Within r2SCAN+rVV10, C14H10Co2O10 [P-1] is found to have a mean net atomic charge of Co from Bader analysis of 0.66 e, a mean net atomic charge of H from Bader analysis of 0.08 e, a mean net atomic charge of C from Bader analysis of 0.70 e and a mean net atomic charge of O from Bader analysis of -1.19 e.

Bi3InO6 [R-3] was studied in r²SCAN, where its mean net atomic charge of Bi from Bader analysis equals 1.90 e, its mean net atomic charge of In from Bader analysis equals 1.96 e and its mean net atomic charge of O from Bader analysis equals -1.28 e.

Within r2SCAN+rVV10, Tl3NbSe2S2 [Fmm2] is found to have a theoretical minimum direct band gap of 1.90 eV and a theoretical Eg (with SOC) of 1.68 eV.

Within r2SCAN+rVV10, CsTlCuCl4 [P2_1/m] is found to have a conduction-band effective mass at 4° from the normal to the (001) plane of 47 m0.